According to WC, intermetallic IrRhAl₂ [P4/mmm, No. 123] has a volume of the unit cell (Z = 1) of 53.54 Å³ and a volume per atom of 13.38 Å³.

According to DFT (PBEsol), lanthanum orthoniobate [Cmc2₁, No. 36] has a volume of the conventional unit cell of 321.9 Å³ and a number of formula units Z of 4.

At the DFT (PBEsol) level, LaGaSiN [P4/nmm, No. 129] shows a cell volume of 138.5 Å³, a number of formula units Z of 2 and a volume per atom of 17.32 Å³.

According to PET-MAD-S 1.6 (machine-learned potential), Ba₂RaAl₃Si₃H₃ [R3, No. 146] has a conventional cell volume (hexagonal axes) of 786.9 Å³ and a number of atoms in the cell of 36.